Computed values

- Au6 K4 S5 (P-62c, No. 190): r²SCAN+rVV10 energy above the ground-state hull 0.0 meV atom⁻¹, atomisation energy per atom 3.50 eV per atom, density 6.42 g/cm^3, energy of formation including the spin-orbit interaction -0.692 eV per atom
- Ge9 Si7 (P3m1, No. 156), +2.4% [0001] uniaxial strain, lateral dimensions fixed: GW (G0W0 from r²SCAN) calculated band gap 0.6 eV
- amorphous O-Ga (40 at.% Ga, balance O), W_Ga, mean across sites: HSE06 hybrid DFT (remark: this method missed its lab check; a learned potential made the glass) vertical transition level (-1 → 0) relative to the valence band maximum 2.97 eV, vertical (Franck–Condon) -1 → 0 transition level below the CBM 0.79 eV
- Bi1 Lu1 O4 (P2/c, No. 13): r2SCAN meta-GGA V_zz(Lu) 6.86 ×10²¹ V/m², electric field gradient asymmetry η at the lutetium nucleus 0.35, magnitude of the Lu quadrupole coupling constant 579 MHz, max. NQR freq. (Lu) 122 MHz, V_zz(Bi) -22.2 ×10²¹ V/m², electric field gradient asymmetry η at the bismuth nucleus 0.01
- Cu3 F12 K4 Mg1 (Cmmm, No. 65): r²SCAN+U average Bader volume of K 17.3 Å³, average Bader volume of Cu 8.5 Å³, average Bader volume of Mg 4.3 Å³, average Bader volume of F 13.3 Å³
- Bi14 O36 Se5 (C2, No. 5): r2SCAN meta-GGA elastic stiffness constant C11 134 GPa, elastic stiffness constant C12 52.2 GPa, elastic stiffness constant C13 56.7 GPa, elastic stiffness constant C22 127 GPa, elastic stiffness constant C23 55.0 GPa, elastic stiffness constant C33 106 GPa
- Al2 B2 F2 O6 Sn1 (I41/amd, No. 141), V_F: r²SCAN with HSE06 band edges luminescence band width at room temperature for capture of a hole by the defect with charge 0 0.95 eV
- Bi2 Eu1 Mg2 (P-3m1, No. 164): r²SCAN+rVV10 magnitude of the Mg quadrupole coupling constant 0.234 MHz, max. NQR freq. (Mg) 0.070 MHz, V_zz(Bi) 2.78 ×10²¹ V/m², electric field gradient asymmetry η at the bismuth nucleus 0.00, magnitude of the Bi quadrupole coupling constant 28.4 MHz, max. NQR freq. (Bi) 4.73 MHz